Simulation summary

r2SCAN predicts that Sc6BiAs2P3 in C2/m has a compression modulus of 91 GPa. r2SCAN gives Rh2O3(II)-type Ga₂O₃ (evaluated at temperature T = 300 K) an a-axis phonon thermal conductivity κph of 9.4 W/mK, a lattice thermal conductivity κl in the b direction of 10 W/mK and a κ_lat (c axis) of 8.9 W/mK. When Ga2O3 (β, C2/m) is measured, the thermal conductivity is 0.2 W/(cm K), or 20 W/(m K) and the thermal conductivity is 21 W/(m K). r2SCAN predicts that tetragonal LiCuMgF₆ in P4₂nm has a calculated direct gap Eg^dir of 2.27 eV. r2SCAN predicts that tetragonal Ti₅Nb₂Pt in I4/mmm has a D_calc of 7.74 g/cm³. r2SCAN predicts that tetragonal Nb₄MoMn₅ in P4/mmm has an unscreened intraband plasma energy of 4.13 eV, a smallest principal value of unscreened ħω_p of 3.08 eV, a lowest plasmon excitation energy of 11.09 eV, a fraction of incident sunlight absorbed by an opaque specimen of 39 %, a visible light transmittance of a 10 nm film of 12 % and a hyperbolic window width of 0.00 eV. LDA predicts that monoclinic In₄Sn in C2/m has a density of electronic states g(E) within roughly 0.4 eV on either side of the Fermi level of 0.444 states/eV per atom. RPBE predicts that a (0001)-oriented trigonal Pt₃Bi₄Te₂ surface in P31m has a CO adsorption energy (RPBE) of 0.00 eV, a COOH adsorption energy (RPBE) of 0.37 eV and a difference in adsorption energies ΔΔE_ads(CO − COOH) at the RPBE level of -0.37 eV. r2SCAN gives Hf3Zn2Al3 in Cmcm a calculated SOC-corrected band gap of 0.00 eV.